Compound	Space group	Theory	Result
Ba₃Sr₆Pt	R3̄m, No. 166	r2SCAN	number of 5p electrons per barium atom in filled states 6.0; normalized first moment of the occupied Ba 5p projected density of states about E_F -14.77 eV; number of 5d electrons per platinum atom in filled states 9.6; normalized first moment of the occupied Pt 5d projected density of states about E_F -3.07 eV
TaPt₅Cu₂	I4/mmm, No. 139	r2SCAN	number of 5d electrons per tantalum atom in filled states 3.7; normalized first moment of the occupied Ta 5d projected density of states about E_F -4.10 eV; number of 5d electrons per platinum atom in filled states 9.0; normalized first moment of the occupied Pt 5d projected density of states about E_F -3.77 eV; number of 3d electrons per copper atom in filled states 9.7; normalized first moment of the occupied Cu 3d projected density of states about E_F -2.47 eV